Computed values

Sr2RhPtSn4 in Amm2 by r²SCAN → energy above the hull (EAH) 8 meV atom⁻¹, E_coh 4.21 eV per atom, total DOS at the Fermi energy 0.37 per eV per atom, γ_band 6.96 mJ/(mol K²), volumetric mass density 7.92 g/cm^3, spin-orbit-corrected formation energy per atom -0.730 eV per atom
NiPt9Zn2 in P4/mmm by r²SCAN → energy above the hull (EAH) 2 meV atom⁻¹, E_coh 5.17 eV per atom, total DOS at the Fermi energy 0.87 per eV per atom, γ_band 24.7 mJ/(mol K²), volumetric mass density 18.43 g/cm^3, spin-orbit-corrected formation energy per atom -0.258 eV per atom
Ba2Ag2In3 in C2/m by r²SCAN → energy above the hull (EAH) 91 meV atom⁻¹, E_coh 2.83 eV per atom, total DOS at the Fermi energy 0.52 per eV per atom, γ_band 8.61 mJ/(mol K²), volumetric mass density 6.69 g/cm^3
AlPdPt in Pnma by r²SCAN → energy above the hull (EAH) 19 meV atom⁻¹, E_coh 5.34 eV per atom, total DOS at the Fermi energy 0.32 per eV per atom, γ_band 2.28 mJ/(mol K²), volumetric mass density 12.58 g/cm^3, spin-orbit-corrected formation energy per atom -0.858 eV per atom
BiPd8Sb2 in P-1 by r²SCAN → energy above the hull (EAH) 11 meV atom⁻¹, E_coh 4.03 eV per atom, total DOS at the Fermi energy 0.29 per eV per atom, γ_band 7.5 mJ/(mol K²), volumetric mass density 11.33 g/cm^3, spin-orbit-corrected formation energy per atom -0.350 eV per atom
NiRh2Sn6 in P2_1/c by r²SCAN → energy above the hull (EAH) 111 meV atom⁻¹, E_coh 4.11 eV per atom, total DOS at the Fermi energy 0.36 per eV per atom, γ_band 7.74 mJ/(mol K²), volumetric mass density 8.86 g/cm^3, spin-orbit-corrected formation energy per atom -0.204 eV per atom
Ce4Ga2O4S5 in P1 by r²SCAN → energy above the hull (EAH) 43 meV atom⁻¹, E_coh 5.69 eV per atom, total DOS at the Fermi energy 0.75 per eV per atom, γ_band 26.7 mJ/(mol K²), volumetric mass density 5.45 g/cm^3
Sc2InN in P63/mmc by r²SCAN → energy above the hull (EAH) 40 meV atom⁻¹, E_coh 5.14 eV per atom, total DOS at the Fermi energy 0.54 per eV per atom, γ_band 5.12 mJ/(mol K²), volumetric mass density 5.30 g/cm^3